{"formula": "orthorhombic ZnEu2P2", "sg": "Cmc21, no. 36", "xc": "r2SCAN", "ΔEf [eV/atom]": -1.17}
{"formula": "monoclinic Cr2Tm2C3", "sg": "C2/m, no. 12", "xc": "r2SCAN", "ΔEf [eV/atom]": -0.40}
{"formula": "orthorhombic Al3Fe", "sg": "Cmcm, no. 63", "expt.": "Al3Fe (C2/m): formation enthalpy = -25 kcal/mol (298 K)", "xc": "r2SCAN", "ΔEf [eV/atom]": -0.20}
{"formula": "triclinic C4H6N2O7SSr", "sg": "P-1, no. 2", "xc": "r2SCAN+rVV10", "ΔEf [eV/atom]": -1.06}
{"formula": "tetragonal HgAu2SiSe4", "sg": "I-42m, no. 121", "xc": "WC", "ΔEf [eV/atom]": -0.02}
{"formula": "tetragonal Al8Pt3Sr2", "sg": "P42/nmc, no. 137", "xc": "r2SCAN", "ΔEf [eV/atom]": -0.88}
{"formula": "rhombohedral WTa2Ba4O12", "sg": "R3m, no. 160", "xc": "r2SCAN", "ΔEf [eV/atom]": -3.17}
{"formula": "vacancy-ordered double perovskite N2H8TeBr6", "xc": "r2SCAN+rVV10", "ΔEf [eV/atom]": -0.55}
{"formula": "orthorhombic Hg2Cd2SeTe3", "sg": "Ima2, no. 46", "xc": "r2SCAN", "ΔEf [eV/atom]": -0.39}
{"formula": "cubic ReV", "sg": "Pm-3m, no. 221", "xc": "r2SCAN", "ΔEf [eV/atom]": -0.44}
{"formula": "tetragonal SnInAgBr6", "sg": "P42nm, no. 102", "xc": "r2SCAN+rVV10", "ΔEf [eV/atom]": -0.77}
{"formula": "monoclinic Ni5CoFe6", "sg": "P2/m, no. 10", "xc": "PBEsol", "ΔEf [eV/atom]": -0.03}
{"formula": "cubic InCoFeTi", "sg": "F-43m, no. 216", "xc": "RPA@r2SCAN", "ΔEf [eV/atom]": -0.16}
{"formula": "InAl2P2Sb", "sg": "Cm", "xc": "AM05", "ΔEf [eV/atom]": -0.28}
{"formula": "rhombohedral SnSrO3", "sg": "R-3, no. 148", "xc": "optB88-vdW", "ΔEf [eV/atom]": -2.48}
{"formula": "orthorhombic Zn2SrO3", "sg": "Immm, no. 71", "xc": "r2SCAN", "ΔEf [eV/atom]": -2.06}
{"formula": "triclinic Ga2CuAgSeSTe2", "sg": "P1, no. 1", "xc": "r2SCAN", "ΔEf [eV/atom]": -0.44}
{"formula": "orthorhombic U2Cs5S4ICl8", "sg": "Immm, no. 71", "xc": "r2SCAN+rVV10", "ΔEf [eV/atom]": -2.02}
{"formula": "hexagonal AuYSi", "sg": "P-62m, no. 189", "xc": "HSE06", "ΔEf [eV/atom]": -0.87}
{"formula": "tetragonal Al2GaAuCa", "sg": "I4mm, no. 107", "xc": "r2SCAN", "ΔEf [eV/atom]": -0.62}
{"formula": "hexagonal InTi2N", "sg": "P63/mmc, no. 194", "xc": "r2SCAN+rVV10", "ΔEf [eV/atom]": -1.27}
{"formula": "ScRhAl5", "sg": "P4/mmm", "xc": "r2SCAN", "ΔEf [eV/atom]": -0.67}
{"formula": "monoclinic AgTlLiBr3", "sg": "P21/m, no. 11", "xc": "r2SCAN+rVV10", "ΔEf [eV/atom]": -1.01}
{"formula": "orthorhombic CoAgF4", "sg": "Cmmm, no. 65", "xc": "PBEsol", "ΔEf [eV/atom]": -1.47}
{"formula": "ScReC2", "sg": "P63/mmc", "xc": "r2SCAN", "ΔEf [eV/atom]": -0.45}
{"formula": "monoclinic Bi3SbSe6", "sg": "P21/m, no. 11", "xc": "r2SCAN+rVV10", "ΔEf [eV/atom]": -0.39}
{"formula": "hexagonal GaNb4C2P", "sg": "P-6m2, no. 187", "xc": "r2SCAN", "ΔEf [eV/atom]": -0.78}
{"formula": "tetragonal In5PdLa", "sg": "P4/mmm, no. 123", "xc": "r2SCAN", "ΔEf [eV/atom]": -0.56}
{"formula": "rhombohedral Zn3BeSe4", "sg": "R3m, no. 160", "xc": "HSE06", "ΔEf [eV/atom]": -0.85}
{"formula": "rhombohedral W3TiK2O12", "sg": "R-3m, no. 166", "xc": "r2SCAN", "ΔEf [eV/atom]": -2.51}
{"formula": "rhombohedral Si19Te8", "sg": "R3c, no. 161", "xc": "r2SCAN", "ΔEf [eV/atom]": 0.05}
{"formula": "tetragonal Ga3Co4V", "sg": "I4/mmm, no. 139", "xc": "r2SCAN", "ΔEf [eV/atom]": -0.25}